{"compound": "yttrium nickel phosphide (YNi5P3)", "space_group": "Cmcm", "method": "DFT (r2SCAN)", "volume-normalized absorption cross section of a small nanosphere in water (400–700 nm) [μm²/μm³]": 18, "volume-normalized absorption cross section of a small nanosphere in water (700–1350 nm) [μm²/μm³]": 5.7}
{"compound": "iron bismuth oxide (FeBiO4)", "space_group": "I41/a", "system": "external pressure of 6 GPa", "method": "hybrid DFT (HSE06)", "remark": "doubtful: the run may have ended in a false, metastable or unconverged electronic or spin state", "average volume per atom [Å³/atom]": 11.5}
{"compound": "C13H11Br2NO", "space_group": "P-1", "method": "r2SCAN+rVV10", "E_form [eV per atom]": -0.11}
{"compound": "rocksalt SSr", "space_group": "Fm-3m", "system": "H at an interstitial site", "method": "r2SCAN+rVV10 with HSE06 band edges", "(+/-) charge transition level above the VBM [eV]": 2.17, "(+/-) charge transition level below the CBM [eV]": 1.28}
{"compound": "Cd2Pb2SeTe3", "space_group": "R3m", "system": "on the lattice of Cd2Hg2SeTe3", "method": "DFT (PBEsol)", "calculated band-gap energy [eV]": 0.58}
{"compound": "hafnium zirconium tantalum nitride (Hf3Zr3TaN8)", "space_group": "R-3m", "method": "DFT (r2SCAN)", "mean Bader basin volume V_Bader of Hf [Å3]": 10.9, "mean Bader basin volume V_Bader of Zr [Å3]": 11.6, "mean Bader basin volume V_Bader of Ta [Å3]": 9.9, "mean Bader basin volume V_Bader of N [Å3]": 13.3}
{"compound": "TiN (001)–TaB (111) interface", "method": "r2SCAN+rVV10", "interface separation energy [J m⁻²]": 2.35, "interfacial work of adhesion (bounded above by 2γ of the metal) [J m⁻²]": 2.35, "contact angle [°]": 71, "film–substrate separation [Å]": 2.17}
{"compound": "ordered InTe0.75Se0.25", "space_group": "Pmn21", "method": "hybrid DFT (HSE06)", "calculated band-gap energy [eV]": 0.47}
{"compound": "BiLa4Se2Si", "space_group": "P2/m", "method": "r2SCAN+rVV10", "silicon electric field gradient (Vzz) [×10²¹ V/m²]": 0.36, "η of the EFG at Si": 0.28, "bismuth electric field gradient (Vzz) [×10²¹ V/m²]": 4.64, "η of the EFG at Bi": 0.88, "Bi quadrupolar coupling magnitude [MHz]": 47.3, "highest NQR transition frequency for Bi [MHz]": 7.37}
{"compound": "strontium hafnium vanadium oxide (Sr2HfVO6)", "space_group": "C2/m", "method": "r2SCAN+U", "Hf quadrupolar coupling magnitude [MHz]": 704, "highest NQR transition frequency for Hf [MHz]": 150, "vanadium electric field gradient (Vzz) [×10²¹ V/m²]": 5.90, "η of the EFG at V": 0.16, "V quadrupolar coupling magnitude [MHz]": 7.42, "highest NQR transition frequency for V [MHz]": 1.59}
{"compound": "bismuth molybdenum oxide (Bi14MoO24)", "space_group": "P1", "method": "hybrid DFT (HSE06)", "calculated smallest valence-to-conduction band separation at the same k-point [eV]": 3.86, "calculated E_gap with SO coupling [eV]": 3.47, "calculated smallest same-k valence-to-conduction gap with SOC [eV]": 3.51}
{"compound": "Mg-Zr-Ru-Rh compound MgZrRuRh", "space_group": "P4mm", "method": "DFT (r2SCAN)", "L*": 74, "redness (a*)": 0.00, "CIELAB b* (+ yellow, − blue)": 1, "C*ab": 1}